Calculated properties

[RPA+ on HSE06's orbitals] rocksalt NaBr, Na vacancy migration, singly negative: migration barrier for a nearest-neighbor hop of 4.21 Å = 0.61 eV
[HSE06] orthorhombic YF₃ [Pnma], Cuᵢ migration, singly positive: energy barrier for migration along [0 1 0] = 0.71 eV
[RPA+ on HSE06's orbitals] AlAs, Beᵢ migration, doubly positive: energy barrier for migration in three dimensions = 1.01 eV
[r²SCAN on a learned potential's paths] YbPt₂Si₂ [I4/mmm], Yb vacancy migration, path: the easiest: migration energy barrier = 3.17 eV
[CCSD(T) embedded in RPA+] ZnSe, Heᵢ migration, net charge 0 (remark: this method missed its lab check): energy barrier for migration in three dimensions = 0.66 eV
[RPA+ on r²SCAN's orbitals] ZrO2, Li migration by the interstitial mechanism, monoclinic, charge +1 (remark: this method missed its lab check): hopping barrier within the (1 0 0) plane = 1.17 eV
[r2SCAN] fluorite-type CoSi₂ [Fm-3m], migration of the P_Si–V_Si pair: 3D migration energy barrier E_m = 2.28 eV, peak energy of the highest guest-atom jump = 2.28 eV
[r²SCAN on a learned potential's paths] MnB [Cmcm], B vacancy migration, path: the easiest: migration energy barrier = 0.97 eV
[r2SCAN] rutile SnO₂, migration of the F_O–V_O pair, triply positive (remark: The guest and the vacancy have formal charges of one sign, so they may repel, and be kept together only by the definition; this method missed its lab check): energy barrier for migration in three dimensions = 1.46 eV
[HSE06] bulk 2H-WS₂, Hᵢ migration, singly negative (remark: r2SCAN's barrier changed by -0.10 eV from the smaller supercell to the larger, so it may not be converged in the cell's size; this method missed its lab check): hopping barrier within the (0 0 1) plane = 0.50 eV
[RPA+ on HSE06's orbitals] BN, V migration by the interstitial mechanism, hexagonal, charge +2, unpaired electrons: 3 (remark: this method missed its lab check): hopping barrier within the (0 0 1) plane = 1.43 eV
[HSE06] corundum Al₂O₃, Hᵢ migration, singly negative (remark: this method missed its lab check): energy barrier for migration in three dimensions = 1.41 eV